Computed values

Crystal, Symmetry, Case, Method, Result
CaThSb2, P4/mmm, -, DFT-r2SCAN, ΔH_f -1.17 eV/atom
YGaI, P-3m1, -, r²SCAN+rVV10, energy per unit area required to peel a layer from the bulk 14.9 meV/Å^2; exfoliation energy per atom 37 meV/atom; monolayer DOS at E_F 0.22 per eV per atom; band overlap energy of an isolated layer 0.09 eV; work function of the layer 4.17 eV
Ti2Ge, I4/mmm, -, DFT-PBEsol, volume 15.5 Å³ per atom
Mn2Ni9Al, P4/mmm, -, DFT-r2SCAN, average QTAIM charge of Mn 0.68 e; average QTAIM charge of Ni -0.38 e; average QTAIM charge of Al 2.04 e
Na2YBiTe3Se, Pm, -, DFT-PBEsol, volume 30.0 Å³ per atom
CsCuC2, P42/mmc, "[110] axis strained by +1.5%, remaining dimensions unchanged", MS-B86bl, computed bandgap 2.07 eV
Pt3Al5, Cmmm, in the unit cell of Pt3Cu5, DFT-HSE06, computed bandgap 0.00 eV
Ta2Co3NiSi6, R3m, -, MACE-MPA-0 (machine-learned potential), c44 63.03 GPa; Poisson's ratio (Hill) 0.351; longitudinal sound velocity v_l (polycrystalline) 5.893 km s⁻¹; v_t (polycrystal) 2.822 km s⁻¹; θ_D from the mean sound velocity 391.1 K